Calculated properties

Ge<sub>2</sub>Pb<sub>5</sub>C in No. 25 | HISS (remark: doubtful: it relaxed to a cell whose proportions differ from the given one's by over 8%) | density of states within about 0.2 eV of the Fermi level 0.282 states/eV per atom | shear modulus (Hill average) 13.32 GPa | Young's modulus (Hill average) 35.76 GPa | Poisson's ratio (Hill average) 0.342 | longitudinal speed of sound in a polycrystal 2.471 km/s | transverse speed of sound in a polycrystal 1.210 km/s
Sn<sub>2</sub>BaS<sub>4</sub> in No. 62 | r2SCAN+rVV10 | electrons per atom (filled shells, Ba 5p) 6.0 | band centre from the valence band top (filled shells, Ba 5p) -12.71 eV | electrons per atom (filled shells, Sn 5s) 1.5 | band centre from the valence band top (filled shells, Sn 5s) -6.47 eV | electrons per atom (filled shells, Sn 5p) 1.8 | electrons per atom (filled shells, S 3p) 4.9
rubidium hexabromostannate (Rb<sub>2</sub>SnBr<sub>6</sub>) in No. 87 | r2SCAN+rVV10 | energy above hull 0.0 meV/atom | cohesive energy 2.96 eV/atom | density 4.30 g/cm³ | formation energy with spin-orbit coupling -1.395 eV/atom
VCrRbI<sub>6</sub> in No. 149 | r2SCAN+U+rVV10 shifted to the HSE06 gap | calculated onset above band gap 0.03 eV | onset of direct absorption at 10 per μm 1.88 eV | direct absorption at 589 nm 1.2 per μm | efficiency of an ideal solar cell 0.5 μm thick by direct absorption 23.4 %
CuCaTeF in No. 129, p-type carriers | r2SCAN + SOC | highest power factor over relaxation time (with a coefficient of at least 100 microvolt per K, 300 K) 6.2 ×10¹⁰ W/(m K² s)
GaCuY<sub>2</sub> in No. 123 | MS2 | volume 22 Å³ per atom
trigonal La<sub>2</sub>O<sub>3</sub>(01-11)/triclinic HfZrO<sub>4</sub>(001) [baddeleyite (001)] heterojunction | r2SCAN+rVV10 with HSE06 band edges | valence offset (film less substrate) 0.765 eV | conduction offset (film less substrate) 0.671 eV
ZrOTe in No. 129 | r2SCAN and r2SCAN+rVV10 | static permittivity 20
NaFe2Mo2O8(OH)·H2O in Cm | r2SCAN | density 3.95 g/cm³ | energy above competing phases 28 meV/atom | cohesive energy 4.90 eV/atom
GaIn<sub>4</sub>Au<sub>3</sub>Sr<sub>2</sub> in No. 115 | r2SCAN | electrons per atom (filled shells, Au 5d) 9.6 | band centre from the Fermi level (filled shells, Au 5d) -4.83 eV | electrons per atom (filled shells, In 5s) 1.3 | band centre from the Fermi level (filled shells, In 5s) -5.64 eV | electrons per atom (filled shells, In 5p) 2.4 | band centre from the Fermi level (filled shells, In 5p) -2.82 eV
AlV<sub>3</sub>N<sub>2</sub> in No. 194 | PBEsol+DMFT | largest lasting moment of a d shell in the paramagnet 0.523 μB | largest instantaneous moment of a d shell 1.824 μB | mass enhancement of the quasiparticles 1.452
BaSe(100)/cubic SrZrO<sub>3</sub>(100) stack | r2SCAN+rVV10 | work of separation 0.742 J/m² | shortest distance across 2.81 Å | interface dipole -0.0626 eV
ZnPtSr in No. 187 | r2SCAN | volume 24 Å³ per atom
ZnHgO<sub>2</sub> in No. 21 | r2SCAN+D3(BJ)-ATM | calculated band gap 0.0 eV
TiFe<sub>4</sub>Si<sub>3</sub> in No. 123, biaxial ε<sub>∥</sub> = +2%, (001) plane | PBEsol | density of states within about 0.2 eV of the Fermi level 0.255 states/eV per atom | energy relative to the unstrained cell 13.14 meV/atom | mean in-plane stress, positive in tension 9.878 GPa
Pt<sub>3</sub>Co in No. 123 | r2SCAN | absorption of a small sphere in water (400 to 700 nm) 12 μm²/μm³ | absorption of a small sphere in water (700 to 1350 nm) 2.6 μm²/μm³